| crystal | symmetry | method | result |
|---|---|---|---|
| tetragonal V-Fe-Co compound V4Fe3Co | P4/mmm | r2SCAN + SOC | cobalt orbital moment m_orb for S ∥ c 0.035 Bohr magnetons; Co orbital moment for magnetization along the a axis 0.037 Bohr magnetons |
| monoclinic potassium thorium chloride KThCl5 | C2/c | r2SCAN+rVV10 | volume per atom 33 Å3/atom |